strontium hexaferrite (Fe12O19Sr) by r2SCAN+U -> magnetization 0.67 T [observed: saturation magnetisation 0.459 T]
Hf6Co7Al16 (Fm-3m) by r2SCAN -> magnetization 0.18 T, spin polarization at the Fermi level -40 %
F6InMn (P-1) by r2SCAN+U -> magnetization 0.43 T
H5MnPa (Immm) by r2SCAN -> magnetization 0.019 T, spin polarization at the Fermi level 58 %